cubic V$_{2}$FeH$_{6}$ (Fm$\bar{3}$m); r2SCAN; volume of the conventional unit cell: 231.8 Å³; number of atoms in the cell: 36
monoclinic CaMg(CO$_{3}$)$_{2}$ (P2$_{1}$/c); r2SCAN; unit cell volume (20 atoms): 218.4 Å³
tetragonal Ga$_{3}$AsSb$_{2}$ (I$\bar{4}$m2); PBEsol; volume of the unit cell (12 atoms): 318.6 Å³; volume per atom: 26.55 Å³
MgSc3S (Cmmm); BEEF-vdW; volume of the conventional unit cell (20 atoms): 460.6 Å³